1. CaZn5 [P6/mmm, hexagonal]: r2SCAN conventional cell volume 102.1 Å³, number of formula units Z 1
2. RbNbIF5 [P1, triclinic]: r2SCAN unit cell volume 195.8 Å³, number of atoms in the cell 8
3. ZrRuSi [Pnma]: HSE06 unit cell volume 191.6 Å³, number of formula units Z 4
4. BAl3P3As [P3m1]: mBEEF volume of the conventional unit cell 150.3 Å³, number of atoms in the cell 8
5. Ta2Nb3Mo2 [I4mm, tetragonal]: r2SCAN unit-cell volume 240.8 Å³, number of atoms in the cell 14, volume per atom 17.20 Å³
6. IrNi2InC [P4/mmm]: HSE06 volume of the unit cell (Z = 1) 61.32 Å³, volume per atom 12.26 Å³
7. CaPd3Al2 [P6/mmm, hexagonal]: r2SCAN cell volume 106.3 Å³, number of formula units Z 1
8. MoAlO2 [R-3m, rhombohedral]: PBEsol conventional cell volume (hexagonal axes, 12 atoms) 130.6 Å³
9. CaMnRhAs2 [I-4m2, tetragonal]: r2SCAN unit cell volume (Z = 2) 187.2 Å³
10. In2Ga2P3As [P3m1, trigonal]: r2SCAN unit cell volume 188.9 Å³, number of formula units Z 1
11. Y2PtCd [Fm-3m, cubic]: PBEsol unit cell volume 358.6 Å³, number of formula units Z 4, volume per atom 22.41 Å³
12. BaGd2CoO5 [Immm, orthorhombic]: r2SCAN+U conventional cell volume 256.3 Å³, number of atoms in the cell 18, volume per atom 14.24 Å³